First-principles data

crystal & symmetry & case & functional & result & observed \\
\hline
rhombohedral F$_3$Fe & - & - & r²SCAN+U & crystallographic density D$_x$ 3.66 g/cm^3; E$_{hull}$ (compound itself excluded from the hull) -275 meV/atom & density 3.52 g/cm³ (D0_12) \\
GaGeNSr$_2$ & P2$_1$/m & - & r²SCAN & phonon free energy at 50 K 34 meV/atom; phonon free energy at 100 K 30 meV/atom; phonon free energy at 200 K 11 meV/atom; phonon free energy at 298 K -19 meV/atom; phonon free energy at 600 K -153 meV/atom; phonon free energy at 1000 K -389 meV/atom & - \\
LiTl(110) (Pm$\bar{3}$m) on top of Hf$_5$Al$_3$N(10$\bar{1}$0) (P6$_3$/mcm) & - & - & r²SCAN+rVV10 & work of separation per unit area 1.86 J m⁻²; minimum atom–atom distance between film and substrate 2.64 Å; contact potential difference Φ(film) − Φ(substrate) -1.10 eV & - \\
AuZnBi & R-3m & - & r²SCAN+rVV10 & σ$_{abs}$/V for a small spherical nanoparticle in water at λ = 400–700 nm 14 μm²/μm³; σ$_{abs}$/V for a small spherical nanoparticle in water at λ = 700–1350 nm 2.1 μm²/μm³ & - \\
Ba$_4$I$_2$NP & P2/m & - & r²SCAN+rVV10 shifted to the HSE06 gap & calculated energy difference ΔE (absorption onset minus band gap) 0.21 eV; direct absorption edge (α = 10 μm⁻¹) 2.75 eV; direct contribution to the absorption coefficient at 589 nm 2.0 per μm; ideal solar cell efficiency for a 0.5 μm thick absorber with direct absorption only 20.9 % & - \\
AlNaS$_2$ & R$\bar{3}$m & - & MACE-MPA-0 (machine-learned potential) & volume 18.3 Å3/atom & - \\
Ag$_2$Y$_3$Zn$_7$ & R$\bar{3}$m & - & r²SCAN & real permittivity ε′ at 633 nm -9.7; imaginary part of the dielectric constant at a wavelength of 633 nm 7.9 & - \\
GaLa$_2$O$_6$Sc & C2/m & - & HSE & crystallographic density D$_x$ 6.506 g/cm^3; average nearest-neighbor distance ⟨d$_{NN}$⟩ 2.070 Å; cell parameter a 9.689 Å; length of lattice vector b 5.579 Å; cell parameter along the c axis 5.625 Å; conventional unit-cell parameter β 124.9 ° & - \\
K3YIr2O9 & P63/mmc & - & r²SCAN & energy separation to the next valence band of the same spin 0.01 eV & - \\
ScGa3N4 & Cm & Mg on Ga's site, site 2a at 0.24 0 0.9, in the growth that favours it most & r²SCAN with HSE06 band edges & E$_{form}$ at the VBM (q = +2) 1.70 eV; E$_{form}$ at the VBM (q = 0) 1.82 eV; E$_{form}$ at the VBM (q = -1) 2.44 eV & - \\
HfMnRuTa & P4mm & - & r²SCAN & formation energy per atom -0.41 eV/atom & - \\
NiO$_8$P$_2$Sr & C2/m & - & r²SCAN + spin-orbit coupling & spin splitting ΔE$_{VB}$ 0.00 meV; spin-splitting parameter α of the valence band 0.00 eV Å; SOC-induced conduction-band spin splitting 0.00 meV; spin-splitting parameter α of the conduction band 0.00 eV Å & - \\